Formula; Symmetry; Theory; Result
W5Nb; Cmmm; PBE; "conventional cell volume 196.8 Å³; number of atoms in the cell 12; volume per atom 16.40 Å³"
trigonal Ag₇Au₂Sn₃; P3m1; PET-OMat-S (machine-learned potential); "conventional cell volume 240.1 Å³; number of atoms in the cell 12"
orthorhombic TlInCdGeSe₄; I222; rMS-RPBEl; "conventional cell volume 463.1 Å³; number of formula units Z 2"
rhombohedral Ta₂W₅; R-3m; r2SCAN+D3(BJ)-ATM+SOC; "conventional cell volume (hexagonal axes) 342.2 Å³; number of atoms in the cell 21; volume per atom 16.30 Å³"
tetragonal BaMnSiTe₄; I-4; r2SCAN+rVV10; conventional cell volume (14 atoms) 490.8 Å³
rhombohedral CdZnSn₂O₆; R3; SevenNet-0 (machine-learned potential); "conventional cell volume (hexagonal axes) 381.7 Å³; number of atoms in the cell 30; volume per atom 12.72 Å³"
monoclinic Sr₂CdO₂Br₂; C2/m; PBEsol; "conventional cell volume 315.6 Å³; number of atoms in the cell 14; volume per atom 22.54 Å³"
hcp elemental cadmium; -; PBEsol+D3; "conventional cell volume 40.82 Å³; number of atoms in the cell 2"
Nb3Rh3Co2; Pbam; PBE; "conventional cell volume 235.4 Å³; number of atoms in the cell 16; volume per atom 14.71 Å³"
monoclinic Li₃Cr₂HfS₆; C2/m; r2SCAN; "conventional cell volume 403.2 Å³; number of atoms in the cell 24"
cubic SrTiO3; Pm-3m; r2SCAN; "conventional cell volume 59.64 Å³; number of atoms in the cell 5"
monoclinic La₃AsS₃; Cc; r2SCAN+rVV10; "conventional cell volume (Z = 4) 688.5 Å³; volume per atom 24.59 Å³"
rhombohedral Sn₂Ge₅Se₇; R-3m; r2SCAN; "conventional cell volume (hexagonal axes) 988.8 Å³; number of atoms in the cell 42"
Ni3Si4; Pnma; r2SCAN; "conventional cell volume 346.6 Å³; number of formula units Z 4; volume per atom 12.38 Å³"
C10H10N8O6S; C2/c; r2SCAN+rVV10; "conventional cell volume 1282 Å³; number of formula units Z 4; volume per atom 9.160 Å³"
Sr2MgAu4Si3; P-4m2; r2SCAN; "conventional cell volume 205.6 Å³; number of atoms in the cell 10"
cubic Y₄Bi₃Sb; Pm-3m; MACE-MPA-0 (machine-learned potential); conventional cell volume (8 atoms) 252.0 Å³
monoclinic FeCr₂S₄ (iron thiochromite); C2/m; r2SCAN; conventional cell volume (14 atoms) 235.9 Å³
rhombohedral YWN₃; R3c; PBEsol; "conventional cell volume (hexagonal axes) 359.6 Å³; number of atoms in the cell 30; volume per atom 11.99 Å³"
Hg6CdAs4Br6; Pa-3; r2SCAN+rVV10; conventional cell volume (Z = 4) 1908 Å³
tetragonal NbCr₂RuN₂; P4mm; PBE; "conventional cell volume 65.70 Å³; number of atoms in the cell 6"
Heusler TiFe₂Si; -; HISS+SOC; "conventional cell volume (16 atoms) 175.3 Å³; volume per atom 10.95 Å³"
ZnGeO3; R32; MACE-MPA-0 (machine-learned potential); "conventional cell volume (hexagonal axes, Z = 6) 307.3 Å³; volume per atom 10.24 Å³"
InGa3BBi5; R3m; r2SCAN; conventional cell volume (hexagonal axes, Z = 3) 931.2 Å³
monoclinic Mg₃ZnLa₄Sn₄; C2/m; r2SCAN+SOC; "conventional cell volume 680.5 Å³; number of formula units Z 2"
Sn2GeC; Pm; PET-OMat-S (machine-learned potential); "conventional cell volume 266.8 Å³; number of formula units Z 3"
D019 Ti₃Sn; P6₃/mmc; HSE12s; "conventional cell volume (Z = 2) 140.8 Å³; volume per atom 17.60 Å³"
monoclinic Ni₃WB₄; Cm; PET-OMat-S (machine-learned potential); "conventional cell volume 142.4 Å³; number of atoms in the cell 16"
ZnN; F-43m; SevenNet-0 (machine-learned potential); conventional cell volume (Z = 4) 96.74 Å³
cubic WSi; P2₁3; PET-OMAD-S (machine-learned potential); "conventional cell volume 114.1 Å³; number of atoms in the cell 8; volume per atom 14.26 Å³"
rhombohedral LaYO₂; R-3m; r2SCAN; "conventional cell volume (hexagonal axes) 251.3 Å³; number of formula units Z 3"
trigonal SnZr₃CGe₃; P3m1; HSE06; conventional cell volume (Z = 1) 165.8 Å³